Calculated properties

revPBE+D3 gives Tl₂Te₃ (Cc) (remark: D3 may have made this false) a unit cell volume (20 atoms) of 719.2 Å³.
rSCAN predicts that CdTe has a unit cell volume (8 atoms) of 282.4 Å³ and a volume per atom of 35.30 Å³.
SevenNet-l3i5 (machine-learned potential) gives PuAl₃ (Pm3̄m) (remark: not the ground state) a unit cell volume (4 atoms) of 73.27 Å³ and a volume per atom of 18.32 Å³.
DFT-PBEsol gives TiVB₄ (Immm) a unit cell volume (12 atoms) of 96.01 Å³ and a volume per atom of 8.001 Å³.
DFT-HSE06 predicts that Mn₃Al₂Si (Cmmm) (remark: doubtful) has a unit cell volume of 175.9 Å³ and a number of atoms in the cell of 12.
DFT-PBEsol predicts that LiBi (P4/mmm) has a unit cell volume of 46.22 Å³ and a number of formula units Z of 1.
LAK predicts that cubic CsCdCl3 (Pm-3m) has a unit cell volume of 148.5 Å³ and a number of formula units Z of 1.
DFT-HSE06 gives TiZrSn₂Bi₂ (P4mm) a unit cell volume (6 atoms) of 142.0 Å³.